First-principles data

r²SCAN run on Ni4Sb3Se5 (R3) finished: mean interband ε2 from 800 to 2500 nm = 34